NaLiSrBr₄ in Cm was studied in HSE, where its unit cell volume equals 455.6 Å³ and its number of atoms in the cell equals 14.
Ag2TeO3 in C2/m was studied in GGA-PBEsol, where its volume of the unit cell (Z = 4) equals 440.0 Å³.
Within GFN1-xTB (tight binding), Ga2AlP2As in Imm2 is found to have a unit-cell volume of 268.1 Å³ and a number of formula units Z of 2.
CuInGeTe3Se in P1 was studied in r²SCAN, where its volume of the unit cell equals 208.3 Å³ and its number of formula units Z equals 1.
TaNbW₂Si₄C₈ in Cm was studied in GGA-PBEsol, where its unit cell volume equals 376.1 Å³ and its number of formula units Z equals 2.
Within vdW-DF2, TlCuSe₂ in I4̄2d is found to have a unit cell volume (16 atoms) of 475.7 Å³ and a volume per atom of 29.73 Å³.
Within r²SCAN, Hf2VGe2 in P4/mbm is found to have a volume of the unit cell of 173.2 Å³ and a number of formula units Z of 2.
Sc₂NiAu in P4/mmm was studied in r²SCAN, where its unit cell volume equals 69.96 Å³ and its number of formula units Z equals 1.